First-principles data

PBEsol predicts that tetragonal RuIr5Ta2Ge4 [I4/mmm, #139] has a cell volume of 347.3 Å³ and a number of atoms in the cell of 24. HSE06 predicts that monoclinic LaSr2BaO4 [Cm, #8] has a cell volume of 286.7 Å³ and a number of atoms in the cell of 16. r2SCAN gives tetragonal AgAuBaGe2 [I-4m2, #119] a cell volume (Z = 2) of 228.3 Å³. OFR2 gives Cu3Au-type Au3Pd a cell volume (4 atoms) of 65.92 Å³. r2SCAN gives La3Ni2RhSn3 [P-62m] a cell volume of 202.5 Å³, a number of atoms in the cell of 9 and a volume per atom of 22.50 Å³. PBEsol predicts that monoclinic Ga3InO6 [Cm, #8] has a cell volume of 229.8 Å³, a number of formula units Z of 2 and a volume per atom of 11.49 Å³. PW91 predicts that trigonal Cd6S5Se [P3m1, #156] has a cell volume of 314.7 Å³ and a number of atoms in the cell of 12. r2SCAN+rVV10 gives orthorhombic ordered InCl0.5I0.5 [Amm2, #38] a cell volume of 261.3 Å³, a number of atoms in the cell of 8 and a volume per atom of 32.66 Å³. mBEEF gives LiVPd2 [P4/mmm] a cell volume of 53.19 Å³ and a number of formula units Z of 1. GFN1-xTB (tight binding) gives monoclinic PbSi2N4 [Cc, #9] a cell volume (28 atoms) of 346.4 Å³. r2SCAN gives tetragonal Ti4N3 [I4/mmm, #139] a cell volume (14 atoms) of 151.2 Å³ and a volume per atom of 10.80 Å³. r2SCAN predicts that Ca4RuO6 [R-3c] has a cell volume (hexagonal axes) of 844.7 Å³ and a number of atoms in the cell of 66. r2SCAN gives monoclinic ScCuLa2O6 [P21/c, #14] a cell volume of 249.8 Å³ and a number of atoms in the cell of 20. PBEsol gives monoclinic GaAl2In3N5Sb [Cm, #8] a cell volume of 379.8 Å³ and a number of atoms in the cell of 24. r2SCAN predicts that monoclinic La2N2Te [C2/c, #15] has a cell volume (Z = 4) of 440.8 Å³ and a volume per atom of 22.04 Å³. HSE06 predicts that monoclinic GaAlSSe2 [Cc, #9] has a cell volume (Z = 4) of 490.6 Å³.